DFT results

* Zn₂Sc₃Y in Pmc2₁: DFT-r2SCAN energy above hull 24 meV/atom, cohesive energy 3.46 eV/atom, states at Fermi level 0.44 per eV per atom, unenhanced Sommerfeld coefficient 6.24 mJ/(mol K²), density 4.47 g/cm³
* Mn₂Ba₂As₂N in C2/m: PBEsol+DMFT electronic heat capacity coefficient γ 28.756 mJ/(mol K²)
* Ti₂Sr₂O₅ in Pmmm: PBEsol+DMFT electronic heat capacity coefficient γ 13.428 mJ/(mol K²)
* FeNi₃La₄O₁₂ in P1̄: r2SCAN+U energy above hull 2 meV/atom, states at Fermi level 0.13 per eV per atom, unenhanced Sommerfeld coefficient 6.0 mJ/(mol K²), density 7.03 g/cm³
* Zn₂IrMg₂ in C2/c: DFT-r2SCAN energy above hull 102 meV/atom, cohesive energy 2.99 eV/atom, states at Fermi level 0.38 per eV per atom, unenhanced Sommerfeld coefficient 4.50 mJ/(mol K²), density 7.95 g/cm³, formation energy with spin-orbit coupling -0.284 eV/atom
* SnHgCu₂Te₂S₂ in Fmm2: r2SCAN+rVV10 vibrational entropy (50 K) 64.0 J/(mol K), vibrational entropy (100 K) 141.6 J/(mol K), vibrational entropy (200 K) 254.4 J/(mol K), vibrational entropy (298 K) 328.0 J/(mol K), vibrational entropy (600 K) 464.0 J/(mol K), vibrational entropy (1000 K) 564.8 J/(mol K)
* C54-TiSi₂: DFT-r2SCAN electron phonon coupling lambda 0.30, three lowest branches share of lambda 22 %, superconducting temperature 0.00 K, superconducting temperature anisotropic 0.00 K, Sommerfeld coefficient with phonon enhancement 3.3 mJ/(K² mol of formula units), states of both spins at Fermi level 0.36 per eV per atom; vs measured: Sommerfeld coefficient 3.36 mJ/(mol K²) (face-centred orthorhombic, single crystal, low-temperature heat capacity)
* Al₂CuPd₅ in Pbam: DFT-r2SCAN energy above hull 25 meV/atom, cohesive energy 4.59 eV/atom, states at Fermi level 0.27 per eV per atom, unenhanced Sommerfeld coefficient 5.04 mJ/(mol K²), density 9.60 g/cm³
* SnTi₃C in Cmcm: PBEsol+DMFT at 600 K with a fixed double counting magnetic ions' share of the states at the poorer edge of the gap by DMFT, taken as 0 if there is no gap or a wide band sets it 0.00 %, electronic heat capacity coefficient by DMFT 8.15 mJ/(mol K²)
* ZrSc₂MnS₆ in R3: DFT-r2SCAN isochoric heat capacity (50 K) 50 J/(mol K), isochoric heat capacity (100 K) 130 J/(mol K), isochoric heat capacity (200 K) 204 J/(mol K), isochoric heat capacity (298 K) 227 J/(mol K), isochoric heat capacity (600 K) 244 J/(mol K), isochoric heat capacity (1000 K) 247 J/(mol K)
* GaBa₂SbO in P2₁/m: r2SCAN+rVV10 vibrational entropy (50 K) 33.5 J/(mol K), vibrational entropy (100 K) 85.0 J/(mol K), vibrational entropy (200 K) 155.0 J/(mol K), vibrational entropy (298 K) 200.5 J/(mol K), vibrational entropy (600 K) 285.0 J/(mol K), vibrational entropy (1000 K) 348.0 J/(mol K)
* NiCa₂C₂ in P3̄m1: PBEsol+DMFT electronic heat capacity coefficient γ 7.310 mJ/(mol K²)